crystal; symmetry; functional; result
Rb₂PdP₂; Cmcm; r²SCAN+rVV10; "unit cell volume 562.6 Å³; number of formula units Z 4; volume per atom 28.13 Å³"
TbErGeBr₂; P3m1; r²SCAN+rVV10; "unit cell volume 141.7 Å³; number of formula units Z 1; volume per atom 28.34 Å³"
Cd₃BeSe₄; I4̄2m; r2SCAN; "unit cell volume 405.6 Å³; number of atoms in the cell 16"
Al4ZrGeS10; Amm2; PET-OMAD-S (machine-learned potential); "unit cell volume 654.5 Å³; number of formula units Z 2"
VPdS₂; P6̄m2; r2SCAN; "unit cell volume (4 atoms) 63.67 Å³; volume per atom 15.92 Å³"
InGa₂P₃; P6₃mc; PET-OMAD-S (machine-learned potential); "unit cell volume 262.3 Å³; number of formula units Z 2; volume per atom 21.86 Å³"
C₁₅H₁₇AuBrN₅; P1̄; r²SCAN+rVV10; unit cell volume (78 atoms) 826.0 Å³
CrGeRuO₆; P4₂nm; r²SCANh; "unit cell volume 177.5 Å³; number of formula units Z 2"